Calculated properties

* Nb4Os7Si6 (Im-3m): PBE unit cell volume 505.9 Å³, number of atoms in the cell 34
* TcGa3Ba4O12 (Im-3m, cubic): r2SCAN unit cell volume (40 atoms) 512.4 Å³
* GaK3P2 (C2/c, monoclinic): PET-OMat-S (machine-learned potential) unit cell volume (Z = 4) 907.4 Å³
* Ta2Ti5Be3N9 (R3m, rhombohedral): r2SCAN unit cell volume (hexagonal axes) 515.9 Å³, number of formula units Z 3
* Zn3Be2S4Se (I-4m2, tetragonal): PBE0 unit cell volume (Z = 2) 362.7 Å³
* PdPtSi2 (Pmc2_1, orthorhombic): PET-MAD-S 1.6 (machine-learned potential) unit cell volume 119.5 Å³, number of atoms in the cell 8, volume per atom 14.94 Å³
* ZnBaLi8 (R-3m, rhombohedral): r2SCAN unit cell volume (hexagonal axes) 729.6 Å³, number of atoms in the cell 30, volume per atom 24.32 Å³
* AlGa2NAs2 (I-4m2, tetragonal): PBE unit cell volume (Z = 2) 229.6 Å³